Simulation summary

When tetragonal PtS (platinum monosulfide) (space group P4_2/m) is calculated with GGA-PBEsol, the volume of the conventional unit cell is 268.9 Å³ and the number of atoms in the cell is 16.
We ran rev-vdW-DF2 on tetragonal TiNbSi2As2 (space group P4mm) and found that its unit-cell volume (6 atoms) is 96.86 Å³.
When cubic HgCr2S4 (mercury chromium sulfide) (space group Fd-3m) is calculated with HSE, the volume of the conventional unit cell (56 atoms) is 1090 Å³.
When Bi2MgSnO6 (space group P21/c) is calculated with r2SCAN+rVV10, the conventional cell volume is 252.6 Å³ and the number of formula units Z is 2.
We ran SCAN on SiGe (space group I-4m2) and found that its unit cell volume is 66.93 Å³, its number of formula units Z is 2 and its volume per atom is 16.73 Å³.
We ran r²SCAN on orthorhombic LiSrSb (space group Pnma) and found that its volume of the conventional unit cell is 330.6 Å³ and its number of atoms in the cell is 12.
When tetragonal Y2MgPt3Ga4 (space group P-4m2) is calculated with r²SCAN, the unit-cell volume is 187.6 Å³ and the number of formula units Z is 1.
When trigonal TiMoC (space group P3m1) is calculated with GGA-PBE, the cell volume V is 38.13 Å³ and the number of formula units Z is 1.
We ran r²SCAN on monoclinic Ba2CdB2O6 (space group C2/m) and found that its cell volume is 300.2 Å³ and its number of formula units Z is 2.
When orthorhombic Sc2In3AlN6 (space group Fmmm) is calculated with r²SCAN, the unit cell volume (96 atoms) is 1118 Å³ and the volume per atom is 11.65 Å³.
We ran r2SCAN+rVV10 on monoclinic Hf5S8Se2 (space group C2/m) and found that its volume of the unit cell is 690.3 Å³, its number of atoms in the cell is 30 and its volume per atom is 23.01 Å³.
We ran MACE-MPA-0 (machine-learned potential) on Sr4IrS6 (space group R-3c) and found that its volume of the unit cell (hexagonal axes, 66 atoms) is 1625 Å³ and its volume per atom is 24.63 Å³.